## trigonal U$_2$PN$_2$ in P$\bar{3}$m1, trigonal
r2SCAN results
mean atomic volume: 17 Å^3/atom

## tetragonal ordered Sn$_{0.5}$Ge$_{1.5}$Pb$_3$ in I$\bar{4}$m2, tetragonal
PBEsol results
elastic constant C$_{33}$: 47.96 GPa
elastic constant C$_{44}$: 19.64 GPa
Poisson's ratio ν$_H$ in the Hill approximation: 0.328
isotropic aggregate V$_P$: 2.733 km s⁻¹
transverse elastic wave velocity in the polycrystal: 1.383 km s⁻¹
elastic-constant Debye temperature T$_D$: 141.3 K

## orthorhombic ScAsO$_4$ in Pbcn, orthorhombic
PBEsol results
harmonic mean of the directional hole effective masses: 3.619 m0
polycrystalline shear modulus in the Voigt-Reuss-Hill approximation: 58.91 GPa
Young's modulus (Voigt–Reuss–Hill average): 157.0 GPa
highest Γ-point phonon frequency of the simulation cell: 826.9 cm^-1
Poisson's ratio ν$_H$ in the Hill approximation: 0.333
isotropic aggregate V$_P$: 7.001 km s⁻¹

## rhombohedral Ca$_2$YCu$_2$Al$_7$ in R$\bar{3}$m, rhombohedral
r2SCAN results
bare intraband plasma frequency ħω_p: 4.19 eV
minimum Drude plasma frequency over polarization directions: 3.34 eV
first (lowest) plasmon energy: 14.01 eV
plasmonic quality factor −ε$_1$/ε$_2$ at 633 nm: 0.07
total solar absorptance of an opaque surface: 37 %
daylight transmittance of a 10 nm film: 18 %

## orthorhombic CaHfO$_3$ in Cmcm, orthorhombic
r2SCAN results
average Bader charge of Ca: 1.61 e
average Bader charge of Hf: 2.69 e
average Bader charge of O: -1.43 e

## La2Mo2O9 in P1
r²SCAN + SOC results
spin splitting ΔE$_{VB}$: 0.00 meV
spin-orbit-induced spin splitting in the conduction band: 11 meV

## monoclinic Na$_2$CeUS$_4$ in P2/m, monoclinic
r2SCAN results
mean atomic volume: 24 Å^3/atom

## amorphous Ta$_{18.2}$Zn$_{10.1}$Si$_{5.4}$O$_{66.3}$
r²SCAN+rVV10 results
remark: a learned potential made the glass
mass per unit volume: 6.447 g/cc
Young's modulus E: 87.348 GPa
mean cation coordination number: 5.040
avg. bond length: 1.931 Å
energy of formation from the elements: -2.719 eV per atom

## monoclinic Sn$_4$GeSiC$_2$ in Pm, monoclinic, +3% uniaxial strain along [100]
r2SCAN results
mean atomic volume: 23 Å^3/atom

## monoclinic Ca$_2$ScZrAs$_4$ in P2/m, monoclinic
r2SCAN results
d$_{NN}$(Zr–As): 2.74 Å
d$_{NN}$(Sc–As): 2.76 Å
d$_{NN}$(Ca–As): 2.95 Å

## HfTa3Nb in Cmcm
r2SCAN results
mean atomic volume: 19 Å^3/atom

## NbN(001) (rock salt structure)–Ni(001) interface
r²SCAN+rVV10 results
work of separation W$_{sep}$: 3.01 J/m^2
interfacial work of adhesion (bounded above by 2γ of the metal): 3.01 J/m^2
wetting angle θ: 88 deg
separation between the metal and substrate slabs: 2.01 Å